Calculated properties

## LaSc [Cmcm, #63]
DFT (r2SCAN) results
magnetic moment: 0.00 μB/formula unit

## GeO4Si [P21, #4]
DFT (r2SCAN) results
magnetic moment: 0.00 μB/formula unit

## AgNiRu [Fmm2, #42]
DFT (PBE) results
remark: another spin order may be lower
magnetic moment: 1.38 μB/formula unit

## KMgBr3 [R3m]
hybrid DFT (HSE06) results
magnetic moment: 0.00 μB/formula unit

## Ir4Ni [Immm, #71]
DFT (r2SCAN) results
remark: the magnetic order is undecided
magnetic moment: 0.00 μB/formula unit

## KBrF4 [I4/mcm]
DFT (r2SCAN) results
magnetic moment: 0.00 μB/formula unit

## Al2Li3Mg [P21/m, #11]
r2SCAN+rVV10 results
magnetic moment: 0.00 μB/formula unit

## BaLa2NiO5 [P4/nmm, #129]
r2SCAN+U results
magnetic moment: 0.00 μB/formula unit